Simulation summary

| Compound | Space group | Case | Functional | Surface energy σ [J/m²] |
|---|---|---|---|---|
| InAl2(11-20) surface | P-3m1, trigonal | 7.5 Å slab | DFT (PBEsol) | 0.6 |